First-principles data

Crystal  Functional  Remark  Result  observed
rhombohedral NaTlO2(10-11)/triclinic CaGe2O5(100) interface  r²SCAN+rVV10 with HSE06 band edges  -  valence band offset of NaTlO2 with respect to CaGe2O5 1.26 eV; conduction band offset of NaTlO2 with respect to CaGe2O5 -1.59 eV  -
trigonal MgBr2(0001)/monoclinic Gd3BiO3(001) interface  r²SCAN+rVV10 with HSE06 band edges  4f levels left out  valence band offset of MgBr2 with respect to Gd3BiO3 -5.98 eV; conduction band offset of MgBr2 with respect to Gd3BiO3 -1.14 eV  -
Pmc21 AlGaN2(010) [wurtzite (10-10)] on 6H SiC(10-10)  r²SCAN+rVV10 with HSE06 band edges  -  valence band offset of AlGaN2 with respect to SiC -1.28 eV; conduction band offset of AlGaN2 with respect to SiC 0.193 eV  -
P4/n SrBr2(100) on Fd-3m Ge(111)  r²SCAN+rVV10 with HSE06 band edges  -  valence band offset of SrBr2 with respect to Ge -2.89 eV; conduction band offset of SrBr2 with respect to Ge 1.94 eV  -
hexagonal CaIn2P2(0001)/tetragonal LuVO4(100) interface  r²SCAN+rVV10 with HSE06 band edges  -  valence band offset of CaIn2P2 with respect to LuVO4 3.21 eV; conduction band offset of CaIn2P2 with respect to LuVO4 -0.0676 eV  -
cubic ZnSe(110)/monoclinic As2Te3(201) interface  r²SCAN+rVV10 with HSE06 band edges  -  valence band offset of ZnSe with respect to As2Te3 -0.852 eV; conduction band offset of ZnSe with respect to As2Te3 0.825 eV  -
cubic RbBr(100)/monoclinic Zn3Mo2O9(10-2) interface, lattice match 2  r²SCAN+rVV10 with HSE06 band edges  -  valence band offset of RbBr with respect to Zn3Mo2O9 0.386 eV; conduction band offset of RbBr with respect to Zn3Mo2O9 1.34 eV  -
Fm-3m Na2Se(111) on Pnma SrZrO3(010), fit 2  r²SCAN+rVV10 with HSE06 band edges  -  valence band offset of Na2Se with respect to SrZrO3 1.68 eV; conduction band offset of Na2Se with respect to SrZrO3 -0.673 eV  -
P63mc BeO(0001)A on P63/mmc LiO(0001)  r²SCAN+rVV10 with HSE06 band edges  -  valence band offset of BeO with respect to LiO -1.87 eV; conduction band offset of BeO with respect to LiO 3.36 eV  -
cubic TiNiSn(100)/triclinic Nb2Se9(001) interface  r²SCAN+rVV10 with HSE06 band edges  -  valence band offset of TiNiSn with respect to Nb2Se9 0.50 eV; conduction band offset of TiNiSn with respect to Nb2Se9 -0.39 eV  -
cubic PbTe(110)/perovskite GdScO3(100) interface, lattice match 2  r²SCAN+rVV10 with HSE06 band edges  4f levels left out  valence band offset of PbTe with respect to GdScO3 2.73 eV; conduction band offset of PbTe with respect to GdScO3 -3.16 eV  -
orthorhombic MoO3(100)/monoclinic HfSe3(001) interface  r²SCAN+rVV10 with HSE06 band edges  -  valence band offset of MoO3 with respect to HfSe3 -2.50 eV; conduction band offset of MoO3 with respect to HfSe3 -0.12 eV  -
R-3m Ba3V2O8(0001) on R-3c Al2O3(0001)  r²SCAN+rVV10 with HSE06 band edges  -  valence band offset of Ba3V2O8 with respect to Al2O3 0.02 eV; conduction band offset of Ba3V2O8 with respect to Al2O3 -2.84 eV  -
zinc-blende ZnTe(110)/orthorhombic YAlO3(001) interface  r²SCAN+rVV10 with HSE06 band edges  -  valence band offset of ZnTe with respect to YAlO3 3.29 eV; conduction band offset of ZnTe with respect to YAlO3 -2.03 eV  -
cubic GaAs(110)/cubic ZnSe(110) interface  r²SCAN+rVV10  -  valence band offset of GaAs with respect to ZnSe 0.86 eV  the interface of GaAs with ZnSe: valence band offset = 0.95 eV (GaAs's edge is the higher)
orthorhombic Ag2SiO3(001)/orthorhombic Rb2ZnCl4(001) interface  r²SCAN+rVV10 with HSE06 band edges  -  valence band offset of Ag2SiO3 with respect to Rb2ZnCl4 1.49 eV; conduction band offset of Ag2SiO3 with respect to Rb2ZnCl4 -2.46 eV  -
F-43m DyNiSb(110) on P-3m1 ZrS2(0001)  r²SCAN+rVV10 with HSE06 band edges  4f levels left out  valence band offset of DyNiSb with respect to ZrS2 1.16 eV; conduction band offset of DyNiSb with respect to ZrS2 -0.08 eV  -
cubic HfO2(111)/trigonal Pd3P2S8(0001) interface  r²SCAN+rVV10 with HSE06 band edges  -  valence band offset of HfO2 with respect to Pd3P2S8 -1.10 eV; conduction band offset of HfO2 with respect to Pd3P2S8 1.80 eV  -
cubic AlP(110)/rhombohedral RbYS2(0001) interface  r²SCAN+rVV10 with HSE06 band edges  -  valence band offset of AlP with respect to RbYS2 -1.65 eV; conduction band offset of AlP with respect to RbYS2 -2.61 eV  -
tetragonal La2O2Te(103)/C-type Lu2O3(110) interface  r²SCAN+rVV10 with HSE06 band edges  -  valence band offset of La2O2Te with respect to Lu2O3 2.57 eV; conduction band offset of La2O2Te with respect to Lu2O3 -0.527 eV  -
trigonal MgI2(0001)/rhombohedral Al2O3(0001) interface  r²SCAN+rVV10 with HSE06 band edges  -  valence band offset of MgI2 with respect to Al2O3 0.632 eV; conduction band offset of MgI2 with respect to Al2O3 -3.43 eV  -
Fm-3m LaP(100) on Pnma BaCu2Se2(100)  r²SCAN+rVV10 with HSE06 band edges  -  valence band offset of LaP with respect to BaCu2Se2 0.81 eV; conduction band offset of LaP with respect to BaCu2Se2 -0.81 eV  -
C2/c LaNbO4(110) on P-3m1 SrZn2P2(10-11), fit 2  r²SCAN+rVV10 with HSE06 band edges  -  valence band offset of LaNbO4 with respect to SrZn2P2 -3.75 eV; conduction band offset of LaNbO4 with respect to SrZn2P2 0.0627 eV  -
cubic GaP(100)/tetragonal AgAlSe2(101) interface  r²SCAN+rVV10 with HSE06 band edges  -  valence band offset of GaP with respect to AgAlSe2 0.64 eV; conduction band offset of GaP with respect to AgAlSe2 0.54 eV  -
tetragonal ScPO4(100)/zircon-type HfSiO4(100) interface  r²SCAN+rVV10 with HSE06 band edges  -  valence band offset of ScPO4 with respect to HfSiO4 0.0761 eV; conduction band offset of ScPO4 with respect to HfSiO4 -0.505 eV  -
chalcopyrite-type CuPN2(100)/monoclinic Ga4GeO8(20-1) interface  r²SCAN+rVV10 with HSE06 band edges  -  valence band offset of CuPN2 with respect to Ga4GeO8 3.36 eV; conduction band offset of CuPN2 with respect to Ga4GeO8 2.40 eV  -
cubic AlSb(110)/tetragonal CuGaTe2(110) interface, lattice match 3  HSE06  this method missed its lab check  valence band offset of AlSb with respect to CuGaTe2 0.07 eV; conduction band offset of AlSb with respect to CuGaTe2 0.41 eV  -
tetragonal CuAlS2(101)/tetragonal BaSrTi2O6(100) [perovskite (110)] interface  r²SCAN+rVV10 with HSE06 band edges  -  valence band offset of CuAlS2 with respect to BaSrTi2O6 2.38 eV; conduction band offset of CuAlS2 with respect to BaSrTi2O6 2.21 eV  -
orthorhombic LaAsTe(101)/cubic C(111) interface  r²SCAN+rVV10 with HSE06 band edges  -  valence band offset of LaAsTe with respect to C 1.23 eV; conduction band offset of LaAsTe with respect to C -3.62 eV  -
rock-salt MgO(100)/orthorhombic PtGeSe(010) interface  r²SCAN+rVV10 with HSE06 band edges  -  valence band offset of MgO with respect to PtGeSe -0.772 eV; conduction band offset of MgO with respect to PtGeSe 5.02 eV  -
tetragonal ZnGeAs2(110)/tetragonal AlGaAs2(100) [zincblende (110)] interface  r²SCAN+rVV10 with dielectric-dependent hybrid r²SCAN band edges  not checked against measurements  valence band offset of ZnGeAs2 with respect to AlGaAs2 0.43 eV; conduction band offset of ZnGeAs2 with respect to AlGaAs2 -0.45 eV  -
cubic NaCl(100)/half-Heusler ThNiSn(110) interface  r²SCAN+rVV10 with HSE06 band edges  -  valence band offset of NaCl with respect to ThNiSn -4.59 eV; conduction band offset of NaCl with respect to ThNiSn 1.86 eV  -